Sc2IrO5 (space group P21/c); DFT-r2SCAN; cell volume per atom: 11.2 Å3/atom
TmPdZn (space group P-62m); DFT-r2SCAN; mean Bader effective charge Q_B of Tm: 1.60 e; mean Bader effective charge Q_B of Pd: -1.42 e; mean Bader effective charge Q_B of Zn: -0.18 e
HfZr2S6 (space group C2/m); r2SCAN+rVV10; average volume of hafnium atoms by Bader partitioning: 12.1 Å3; average volume of zirconium atoms by Bader partitioning: 12.2 Å3; average volume of sulfur atoms by Bader partitioning: 27.9 Å3
La2MgNiBi (space group P4/mmm); r2SCAN+rVV10; mean Bader effective charge Q_B of La: 1.22 e; mean Bader effective charge Q_B of Mg: 1.35 e; mean Bader effective charge Q_B of Ni: -2.11 e; mean Bader effective charge Q_B of Bi: -1.69 e
CuIn3P2S2 (space group P-4m2); DFT-r2SCAN; lowest Γ-point phonon frequency excluding acoustic modes (imaginary reported as negative): 54.47 cm-1; orientation-averaged phonon thermal conductivity at room temperature: 8.290 W/(m K); κ_L perpendicular to c at room temperature: 8.974 W/(m K); κ_L along the c axis at room temperature: 6.923 W/(m K); κ_l,avg (300 K, no isotope scattering): 8.320 W/(m K)
Li4FeO(PO4)2 (space group C2/m); r2SCAN+U; V_zz(Fe): 1.27 ×10²¹ V/m²; EFG asymmetry parameter η at the Fe site: 0.51
Na3Ba7Pd2 (space group Cmmm); DFT-r2SCAN; CIELAB lightness L*: 76; a* (CIELAB colour): 9; colour coordinate b*: 14; chroma in the CIE L*a*b* colour space: 17
CsRbTiBr6 (space group P312); r2SCAN+rVV10; energy above the ground-state hull: 129 meV per atom; energy of cohesion: 3.32 eV per atom; density ρ: 3.38 g cm⁻³